[PBEsol+DMFT] Zn3RhPt2Zr3 [P-62m]: electronic specific heat coefficient Cel/T = 16.398 mJ/(mol K²)
[PBEsol+DMFT] layered perovskite RuSr2O4 [I4/mmm], at 5 GPa: electronic specific heat coefficient Cel/T = 16.730 mJ/(mol K²); vs expt.: RuSr2O4 (K2NiF4-type, I4/mmm) at ambient pressure: Sommerfeld coefficient 38.99 mJ/(mol K²) (specific heat)
[PBEsol+DMFT] Au3Nb [P4/nmm]: electronic specific heat coefficient Cel/T = 9.348 mJ/(mol K²)
[PBEsol+DMFT] VNb3O6 [P6322]: electronic specific heat coefficient Cel/T = 23.78 mJ/(mol K²)